Simulation summary

formula	space group	functional	remark	result
CdZn2Se2Te	P3m1	DFT-PBEsol	-	unit cell volume (6 atoms) 156.4 Å³; volume per atom 26.06 Å³
WHfO5	Pm	MACE-MPA-0 (machine-learned potential)	-	unit cell volume 188.4 Å³; number of formula units Z 2; volume per atom 13.45 Å³
greenockite (CdS)	-	DFT (LDA)	-	unit cell volume 96.25 Å³; number of atoms in the cell 4
Na3K3Sb2AsH3	R3	DFT-r2SCAN	-	unit cell volume (hexagonal axes) 998.7 Å³; number of atoms in the cell 36
Na2BCl5	Cm	r2SCAN+rVV10	-	unit cell volume (Z = 2) 416.3 Å³
BiTi2SbAs2	Cm	BEEF-vdW	-	unit cell volume 244.4 Å³; number of formula units Z 2; volume per atom 20.36 Å³
K3BP2	C2/c	r2SCAN+rVV10	-	unit cell volume 679.7 Å³; number of atoms in the cell 24
Li3Zn	Fm-3m	DFT-PBEsol	-	unit cell volume 257.6 Å³; number of formula units Z 4
Cr2SiO4	Fddd	DFT-r2SCAN	-	unit cell volume (Z = 8) 610.4 Å³
Ba3Ge4	Immm	PET-MAD-S 1.6 (machine-learned potential)	-	unit cell volume (Z = 2) 429.1 Å³
Cr2AlCoCa2O8	P21/c	DFT-r2SCAN	-	unit cell volume 549.4 Å³; number of formula units Z 4
ZnPd	C2/m	r2SCAN+D3(BJ)	-	unit cell volume (Z = 4) 110.6 Å³
SnPdNi2	P4/mmm	DFT-PBEsol	-	unit cell volume 54.30 Å³; number of atoms in the cell 4; volume per atom 13.57 Å³
AlAs	-	PET-MAD-S 1.6 (machine-learned potential)	-	unit cell volume (Z = 4) 183.4 Å³; volume per atom 22.92 Å³
BiFePbSrO6	F-43m	OFR2	not the ground state	unit cell volume (Z = 4) 539.0 Å³
bcc Sr	-	PET-OMat-S (machine-learned potential)	-	unit cell volume (2 atoms) 107.6 Å³; volume per atom 53.78 Å³
ThSbTe	P4/nmm	DFT-r2SCAN	-	unit cell volume (Z = 2) 181.6 Å³
SiO2	Ibam	rigid-ion Morse (force field)	-	unit cell volume 434.7 Å³; number of formula units Z 12
Tl3In2P3S3	Pmm2	DFT-PBEsol	-	unit cell volume (Z = 1) 300.3 Å³
GaYN2	P-4m2	DFT-PBE	-	unit cell volume 59.81 Å³; number of formula units Z 1
Bi2NbRb7Sb2	P21	r2SCAN+rVV10	-	unit cell volume (24 atoms) 1028 Å³
Hf2Mg2C	P-3m1	DFT-r2SCAN	-	unit cell volume 95.55 Å³; number of formula units Z 1
AlS	P-3m1	rev-vdW-DF2	-	unit cell volume (4 atoms) 87.48 Å³
ScSbSe2Te	R3m	PET-MAD-S 1.6+D3(BJ) (machine-learned potential)	-	unit cell volume (hexagonal axes) 408.6 Å³; number of formula units Z 3; volume per atom 27.24 Å³